DFT results

Calculations on BaRh3B2 (space group P6/mmm, No. 191) (under biaxial strain of +1% in the (0001) plane) with DFT-HSE06 yield a near-Fermi-level density of states (DOS, window half-width ≈ 0.2 eV) of 0.230 states/eV per atom, an E_strained − E_unstrained of 3.622 meV per atom and an average in-plane normal stress (+ tensile, − compressive) of 4.159 GPa.
Calculations on PdNiO2 (space group R-3m, No. 166) (under biaxial strain of +0.5% in the (0001) plane) with r2SCAN-L yield a near-Fermi-level density of states (DOS, window half-width ≈ 0.2 eV) of 0.617 states/eV per atom, a mean carrier speed at the Fermi energy of 2.960 10⁵ m/s, an E_strained − E_unstrained of 0.350 meV per atom and an average in-plane normal stress (+ tensile, − compressive) of 1.474 GPa.
Calculations on MnPd2 (space group C2/m, No. 12) with AM05 yield a near-Fermi-level density of states (DOS, window half-width ≈ 0.2 eV) of 0.434 states/eV per atom and a maximum local spin moment of 4.020 μ_B. When MnPd2 (orthorhombic, Pnma) is measured, the ordered moment is 4 μB (powder, for Mn, sample with 32 at% Mn, neutron diffraction).
With LDA (VWN), we obtain for Fe6SnGe (space group P4/mmm) (on the lattice of Fe6AlGe) a near-Fermi-level density of states (DOS, window half-width ≈ 0.2 eV) of 0.931 states/eV per atom, a spin polarisation in the vicinity of the Fermi level of -72.89 % and a maximum local spin moment of 2.134 μ_B.
Calculations on Ru3CoNiAl5 (space group P4mm, No. 99) (under 8 GPa) with r2SCAN+rVV10 yield a near-Fermi-level density of states (DOS, window half-width ≈ 0.2 eV) of 0.488 states/eV per atom.
Calculations on MgMnZn2N (space group P4/mmm) with DFT-PBEsol (remark: not the ground state) yield a near-Fermi-level density of states (DOS, window half-width ≈ 0.2 eV) of 0.479 states/eV per atom, a spin polarisation in the vicinity of the Fermi level of -40.31 %, a maximum local spin moment of 2.747 μ_B, a magnetocrystalline anisotropy energy (positive for an easy axis) of 0.001 meV per atom, a magneto-crystalline anisotropy energy (MAE) per volume (positive values favour an easy axis) of 0.017 MJ/m³ and an orbital moment m_orb of the most strongly magnetic element of 0.033 μ_B.
Calculations on Hf3GeO (space group Cmcm, No. 63) (+1.2% uniaxial deformation along [100]) with mBEEF yield a near-Fermi-level density of states (DOS, window half-width ≈ 0.2 eV) of 0.291 states/eV per atom.
With DFT (LDA), we obtain for NbBTe (space group R-3m) a near-Fermi-level density of states (DOS, window half-width ≈ 0.2 eV) of 0.183 states/eV per atom.
Calculations on BaNa2Mg (space group Fm-3m) with LDA+SOC yield a near-Fermi-level density of states (DOS, window half-width ≈ 0.2 eV) of 0.949 states/eV per atom and a mean carrier speed at the Fermi energy of 3.368 10⁵ m/s.
Calculations on MnAlTe (space group F-43m, No. 216) with DFT (LDA) (remark: not the ground state) yield a near-Fermi-level density of states (DOS, window half-width ≈ 0.2 eV) of 1.125 states/eV per atom, a mean carrier speed at the Fermi energy of 3.162 10⁵ m/s, a spin polarisation in the vicinity of the Fermi level of -56.38 % and a maximum local spin moment of 3.399 μ_B.
With HISS, we obtain for Fe3PtNi2 (space group P3m1, No. 156) a near-Fermi-level density of states (DOS, window half-width ≈ 0.2 eV) of 0.314 states/eV per atom, a spin polarisation in the vicinity of the Fermi level of -28.76 % and a maximum local spin moment of 3.192 μ_B.
With MS-B86bl, we obtain for Zr4VC3N2 (space group R-3m, No. 166) a near-Fermi-level density of states (DOS, window half-width ≈ 0.2 eV) of 0.246 states/eV per atom.
Calculations on a ZrAuCu(100) slab (space group I4mm, No. 107) (film 8.5 angstroms in thickness) with r2SCAN+SOC yield a near-Fermi-level density of states (DOS, window half-width ≈ 0.2 eV) of 0.636 states/eV per atom.
Calculations on MgAg2In (space group Fm-3m, No. 225) with DFT-PBEsol yield a near-Fermi-level density of states (DOS, window half-width ≈ 0.2 eV) of 0.206 states/eV per atom and a mean carrier speed at the Fermi energy of 14.10 10⁵ m/s.
Calculations on MgLu3Rh3Zn2 (space group Amm2, No. 38) with DFT-r2SCAN yield a near-Fermi-level density of states (DOS, window half-width ≈ 0.2 eV) of 0.471 states/eV per atom.
Calculations on a TaRuSi(010) slab (space group P21/m, No. 11) (film 5.6 angstroms in thickness) with DFT-HSE06 yield a near-Fermi-level density of states (DOS, window half-width ≈ 0.2 eV) of 0.535 states/eV per atom.
With DFT-PBEsol, we obtain for Ti3Au4 (space group I4/mmm) a near-Fermi-level density of states (DOS, window half-width ≈ 0.2 eV) of 0.649 states/eV per atom, a spin polarisation in the vicinity of the Fermi level of 14.31 %, an arithmetic mean of the Voigt and Reuss shear moduli of 60.51 GPa, a VRH-averaged elastic modulus E of 162.1 GPa, an elastic constant C11 of 197.4 GPa and an elastic constant C12 of 165.2 GPa.
Calculations on a Pd2AuGa2(100) slab (space group P4/mbm, No. 127) (film 7.1 angstroms in thickness) with DFT-PBEsol (remark: doubtful) yield a near-Fermi-level density of states (DOS, window half-width ≈ 0.2 eV) of 0.487 states/eV per atom.
Calculations on a Co2Ni3(110) slab (space group I4/mmm, No. 139) (film 5.2 angstroms in thickness) with HSEsol (remark: doubtful: the run may have ended in a false, metastable or unconverged electronic or spin state) yield a near-Fermi-level density of states (DOS, window half-width ≈ 0.2 eV) of 0.163 states/eV per atom, a spin polarisation in the vicinity of the Fermi level of 37.75 % and a maximum local spin moment of 2.263 μ_B.
With DFT-PBEsol, we obtain for InGaS2 (space group I4/mcm) a near-Fermi-level density of states (DOS, window half-width ≈ 0.2 eV) of 0.072 states/eV per atom, an arithmetic mean of the Voigt and Reuss shear moduli of 25.48 GPa, a VRH-averaged elastic modulus E of 62.75 GPa, an elastic constant C11 of 72.91 GPa, an elastic constant C12 of 24.20 GPa and an elastic constant C13 of 12.03 GPa.
With DFT (LDA), we obtain for NbAuIn2 (space group P4/mmm, No. 123) a near-Fermi-level density of states (DOS, window half-width ≈ 0.2 eV) of 0.413 states/eV per atom and a mean carrier speed at the Fermi energy of 4.273 10⁵ m/s.
With DFT-r2SCAN, we obtain for Y3LiAl2 (space group P4/mmm, No. 123) (same cell size and shape as Sc3LiAl2) a near-Fermi-level density of states (DOS, window half-width ≈ 0.2 eV) of 0.421 states/eV per atom.
With LDA (VWN)+SOC, we obtain for sudovikovite (PtSe2) a near-Fermi-level density of states (DOS, window half-width ≈ 0.2 eV) of 0.245 states/eV per atom and a mean carrier speed at the Fermi energy of 3.656 10⁵ m/s.
With DFT-PBEsol, we obtain for AlVGe (space group P4/nmm, No. 129) a near-Fermi-level density of states (DOS, window half-width ≈ 0.2 eV) of 0.719 states/eV per atom, an arithmetic mean of the Voigt and Reuss shear moduli of 53.24 GPa, a VRH-averaged elastic modulus E of 140.6 GPa, an elastic constant C11 of 166.0 GPa, an elastic constant C12 of 123.3 GPa and an elastic constant C13 of 75.71 GPa.